Simulation summary

hexagonal RuScP (#189) / r2SCAN + SOC (remark: The undoped crystal's own electrons and holes change the coefficient by 10 μV/K or more up to 10²¹ per cm³ at 300 K, up to 10²¹ at 600 K and up to 10²¹ at 900 K, and the second set's often at heavier doping and lower temperature too. Those values, of which some even have their sign reversed, hang on the overlap, and on giving electrons and holes the same relaxation time. r2SCAN can close a real gap. HSE06 gives these bands no gap) / undoped conductivity over relaxation time (300 K): 340 ×10¹⁸ per Ω m s / undoped conductivity over relaxation time (600 K): 340 ×10¹⁸ per Ω m s / undoped conductivity over relaxation time (900 K): 340 ×10¹⁸ per Ω m s
trigonal Cu2BaGeS4 (#152) / r2SCAN + SOC / undoped conductivity over relaxation time (a, 900 K): 0.00086 ×10¹⁸ per Ω m s / undoped conductivity over relaxation time (c, 900 K): 0.00071 ×10¹⁸ per Ω m s
MgHgSi2P4 (I-4) / r2SCAN + SOC / undoped conductivity over relaxation time (900 K): 0.00020 ×10¹⁸ per Ω m s
IrSb2 (P21/c) / r2SCAN + SOC (remark: The undoped crystal's own electrons and holes change the coefficient by 10 μV/K or more up to 10¹⁸ per cm³ at 600 K and up to 10¹⁹ at 900 K, and the second set's often at heavier doping and lower temperature too. Those values hang on the gap, and on giving electrons and holes the same relaxation time. HSE06 gives these bands a gap of 0.81 eV) / undoped conductivity over relaxation time (third, 300 K): 4.7e-05 ×10¹⁸ per Ω m s / undoped conductivity over relaxation time (third, 600 K): 0.045 ×10¹⁸ per Ω m s / undoped conductivity over relaxation time (third, 900 K): 0.55 ×10¹⁸ per Ω m s
tetragonal Be2GeSiP4 (#82) / r2SCAN + SOC / undoped conductivity over relaxation time (a, 600 K): 0.00015 ×10¹⁸ per Ω m s / undoped conductivity over relaxation time (a, 900 K): 0.0096 ×10¹⁸ per Ω m s / undoped conductivity over relaxation time (c, 600 K): 0.00013 ×10¹⁸ per Ω m s / undoped conductivity over relaxation time (c, 900 K): 0.0081 ×10¹⁸ per Ω m s
tetragonal BaSe2S (#113) / HSE06 + SOC / undoped conductivity over relaxation time (a, 900 K): 0.00011 ×10¹⁸ per Ω m s / undoped conductivity over relaxation time (c, 900 K): 5.4e-05 ×10¹⁸ per Ω m s
rhombohedral Nb3TiO6 (#148) / HSE06 + SOC / undoped conductivity over relaxation time (900 K): 0.0027 ×10¹⁸ per Ω m s
rhombohedral Ni3Hf (#166) / r2SCAN + SOC (remark: The undoped crystal's own electrons and holes change the coefficient by 10 μV/K or more up to 10²¹ per cm³ at 300 K, up to 10²¹ at 600 K and up to 10²¹ at 900 K, and the second set's often at heavier doping and lower temperature too. Those values, of which some even have their sign reversed, hang on the overlap, and on giving electrons and holes the same relaxation time. HSE06 gives these bands no gap) / undoped conductivity over relaxation time (a, 300 K): 77 ×10¹⁸ per Ω m s / undoped conductivity over relaxation time (a, 600 K): 81 ×10¹⁸ per Ω m s / undoped conductivity over relaxation time (a, 900 K): 85 ×10¹⁸ per Ω m s / undoped conductivity over relaxation time (c, 300 K): 110 ×10¹⁸ per Ω m s / undoped conductivity over relaxation time (c, 600 K): 110 ×10¹⁸ per Ω m s / undoped conductivity over relaxation time (c, 900 K): 110 ×10¹⁸ per Ω m s